According to r²SCAN, a (110)-oriented tetragonal Al₂RhRu₂Nb surface [P4mm] (4.3 Å film) has a mean nearest-neighbor separation of 2.537 Å, a slab thickness between the outermost nuclei of 2.327 Å and a shortest interatomic distance d_min of 2.533 Å.

According to LDA, monoclinic K₃Cs₃Br₂ClI₃ [Cm] (remark: doubtful: it includes the strain energy of another functional's geometry) has a formation energy from the elements of -1.89 eV/atom.

At the r²SCAN level, non-crystalline Hf-Zr-Al-O (cation ratio Hf:Zr:Al = 62:21:17) (remark: a learned potential made the glass) shows an ε(0) of 20.050.

According to GGA-PBEsol, L10 PtNi (remark: without LO-TO splitting) has a maximum zone-center phonon frequency (no LO-TO splitting) of 248 cm⁻¹.

According to r2SCAN and r2SCAN+rVV10, orthorhombic NbS₈P₂ [Cmce] has a static relative permittivity of 6.0.

According to r²SCAN, orthorhombic Pd₃As₂P₄ [Pbca] has an elastic shear modulus of 56 GPa and an elastic modulus of 143 GPa.

At the r²SCAN level, tetragonal PbU [I4₁/amd] shows an intraband plasma frequency of 2.86 eV, an RMS Fermi velocity of 3.02 ×10⁵ m/s, a ρλ of 19.6 ×10⁻¹⁶ Ω m², a minimum plasma frequency of 2.71 eV, a largest principal plasma frequency of 3.15 eV and a ρ0λ along the best axis of 16.8 ×10⁻¹⁶ Ω m².

According to r²SCAN, orthorhombic Ni₄LaSi [Cmmm] has a mean vibrational wavenumber of the La sublattice of 111 cm⁻¹, a mean vibrational wavenumber of the Ni sublattice of 175 cm⁻¹ and a mean vibrational wavenumber of the Si sublattice of 289 cm⁻¹.

According to r²SCAN, orthorhombic PtNi₂ [Cmcm] has a highest pure quadrupole resonance frequency of nickel of 2.37 MHz.

According to r2SCAN + spin-orbit coupling, holes in BaSi2P2 [P42mc] (remark: The undoped crystal's own electrons and holes change the coefficient by 10 μV/K or more up to 10¹⁸ per cm³ at 900 K, and the second set's often at heavier doping and lower temperature too. Those values hang on the gap, and on giving electrons and holes the same relaxation time. r2SCAN usually makes a gap too narrow. HSE06 gives these bands a gap of 1.33 eV) has a (PF/τ)_max (600 K, abs(S) ≥ 100 μV/K) of 6.0 ×10¹⁰ W/(m K² s) and a (PF/τ)_max (900 K, abs(S) ≥ 100 μV/K) of 11 ×10¹⁰ W/(m K² s).

According to r2SCAN+SOC, rhombohedral Ga₅Ba₆O [R-3c] (remark: doubtful: the average over energy may be far from the value at the Fermi level itself, and can even change the other way) has a density of states within about 0.4 eV of the Fermi energy of 0.454 states/eV per atom.

According to r2SCAN + spin-orbit coupling, Cr2CoIr [P4/mmm] has a magnetocrystalline anisotropy energy per unit volume of 2.20 MJ/m³, a magnetocrystalline anisotropy energy of 0.23 meV per magnetic atom, a μ₀H_a of 24 T, a magnetic hardness parameter κ of 7.08, an upper bound on (BH)_max of 11 kJ/m³ and a spin part of the magnetisation of 0.23 T.

According to r²SCAN, tetragonal RhTi₂ [I4/mmm] (at 300 K) (remark: metallic, and in good metals electrons carry most of the heat; the lattice part leaves out scattering by electrons, so may be too high) has an electronic contribution to the thermal conductivity at 300 K (Wiedemann–Franz law) of 75 W/(m K), a lattice heat conductivity of 28 W/(m K), a phonon thermal conductivity of the isotopically pure crystal of 31 W/(m K), a phonon thermal conductivity for a grain size of 100 nm of 19 W/(m K), a thermal diffusivity of the lattice of 11 mm²/s, an isochoric heat capacity per unit volume of 2.49 MJ/(m³ K) and a Cv-weighted anharmonic phonon linewidth as % of frequency of 0.30.

According to r²SCAN, Ba2MgNbO6 [Fm-3m] has a cell volume per atom of 13.8 Å^3/atom.

At the r2SCAN+rVV10 level, orthorhombic CuLaBaTeSe₂ [Pnma] shows a principal component of the electric field gradient at the tellurium site of 7.87 ×10²¹ V/m² and a η of the EFG at Te of 0.43.

At the r2SCAN+rVV10 level, monoclinic arsenic telluride (201) with a tetragonal diiron boride (211) overlayer shows a shortest interatomic distance across the interface of 2.10 Å and an interface dipole potential step ΔV of 0.23 eV.